Computed values

SrMgCoF6 (No. 163)
functional: r2SCAN+U
heat capacity at constant volume (50 K): 37.8 J/(mol K)
heat capacity at constant volume (100 K): 92.7 J/(mol K)
heat capacity at constant volume (200 K): 163.8 J/(mol K)
heat capacity at constant volume (298 K): 191.7 J/(mol K)
heat capacity at constant volume (600 K): 215.1 J/(mol K)
heat capacity at constant volume (1000 K): 221.4 J/(mol K)

langasite-type Ba3Zn3(TeO6)(PO4)2
functional: DFT-r2SCAN
heat capacity at constant volume (50 K): 104 J/(mol K)
heat capacity at constant volume (100 K): 214 J/(mol K)
heat capacity at constant volume (200 K): 345 J/(mol K)
heat capacity at constant volume (298 K): 421 J/(mol K)
heat capacity at constant volume (600 K): 518 J/(mol K)
heat capacity at constant volume (1000 K): 552 J/(mol K)

Mg2ScNbO6 (No. 146)
functional: DFT-r2SCAN
heat capacity at constant volume (50 K): 12 J/(mol K)
heat capacity at constant volume (100 K): 57 J/(mol K)
heat capacity at constant volume (200 K): 142 J/(mol K)
heat capacity at constant volume (298 K): 186 J/(mol K)
heat capacity at constant volume (600 K): 230 J/(mol K)
heat capacity at constant volume (1000 K): 242 J/(mol K)

KNa2P3O9 (P-1)
functional: DFT-r2SCAN
heat capacity at constant volume (50 K): 54 J/(mol K)
heat capacity at constant volume (100 K): 123 J/(mol K)
heat capacity at constant volume (200 K): 206 J/(mol K)
heat capacity at constant volume (298 K): 253 J/(mol K)
heat capacity at constant volume (600 K): 324 J/(mol K)
heat capacity at constant volume (1000 K): 354 J/(mol K)

Ho3CuSiS7 (P63)
functional: DFT-r2SCAN
heat capacity at constant volume (50 K): 71 J/(mol K)
heat capacity at constant volume (100 K): 156 J/(mol K)
heat capacity at constant volume (200 K): 238 J/(mol K)
heat capacity at constant volume (298 K): 266 J/(mol K)
heat capacity at constant volume (600 K): 290 J/(mol K)
heat capacity at constant volume (1000 K): 296 J/(mol K)

beta-sodium gallate (NaGaO2)
functional: DFT-r2SCAN
heat capacity at constant volume (50 K): 12.4 J/(mol K)
heat capacity at constant volume (100 K): 34.8 J/(mol K)
heat capacity at constant volume (200 K): 63.6 J/(mol K)
heat capacity at constant volume (298 K): 78.0 J/(mol K)
heat capacity at constant volume (600 K): 92.8 J/(mol K)
heat capacity at constant volume (1000 K): 97.2 J/(mol K)

CuPS3 (No. 136)
functional: DFT-r2SCAN
heat capacity at constant volume (50 K): 29.0 J/(mol K)
heat capacity at constant volume (100 K): 59.0 J/(mol K)
heat capacity at constant volume (200 K): 92.5 J/(mol K)
heat capacity at constant volume (298 K): 107.0 J/(mol K)
heat capacity at constant volume (600 K): 119.5 J/(mol K)
heat capacity at constant volume (1000 K): 123.0 J/(mol K)

HfRuP (P-62m)
functional: DFT-r2SCAN
heat capacity at constant volume (50 K): 19.5 J/(mol K)
heat capacity at constant volume (100 K): 41.4 J/(mol K)
heat capacity at constant volume (200 K): 61.2 J/(mol K)
heat capacity at constant volume (298 K): 68.1 J/(mol K)
heat capacity at constant volume (600 K): 72.9 J/(mol K)
heat capacity at constant volume (1000 K): 74.1 J/(mol K)